SevenNet-l3i5 (machine-learned potential) run on orthorhombic Ge2O6SnTi [Amm2, orthorhombic] finished: unit cell volume = 270.3 Å³, number of formula units Z = 2
PBEsol run on rhombohedral AgF2Li [R-3m, rhombohedral] finished: volume of the unit cell (hexagonal axes) = 140.6 Å³, number of formula units Z = 3
HSE06+D3 run on tetragonal GeSi7 [I-42m, tetragonal] finished: unit-cell volume (16 atoms) = 317.4 Å³
LDA run on orthorhombic Ca2NiPdSr6 [Amm2, orthorhombic] finished: cell volume = 737.5 Å³, number of atoms in the cell = 20
r2SCAN run on orthorhombic PtRh6W5 [Immm, orthorhombic] finished: unit cell volume = 350.2 Å³, number of atoms in the cell = 24
r2SCAN run on tetragonal CoFeLa2Si2 [P-4m2, tetragonal] finished: cell volume V (6 atoms) = 121.1 Å³
EAM (force field) run on monoclinic AlTa5 [C2/m, monoclinic] (remark: doubtful: it relaxed to a cell whose proportions differ from the given one's by over 8%) finished: conventional cell volume (Z = 2) = 217.8 Å³
SevenNet-0 (machine-learned potential) run on hexagonal YAlO3 [P63/mmc] finished: volume of the conventional unit cell (10 atoms) = 121.0 Å³
PET-OMAD-S (machine-learned potential) run on SrScGa [P4/nmm] finished: unit cell volume (Z = 2) = 165.6 Å³
r2SCAN+rVV10 run on trigonal AgSbTe [P3m1, trigonal] finished: cell volume = 260.6 Å³, number of formula units Z = 3
PBEsol run on AuAgAl [R3m] finished: volume of the conventional unit cell (hexagonal axes, 9 atoms) = 147.7 Å³, volume per atom = 16.41 Å³
r2SCAN+rVV10 run on monoclinic Cd2SeTe3Zn2 [C2, monoclinic] finished: cell volume = 473.3 Å³, number of atoms in the cell = 16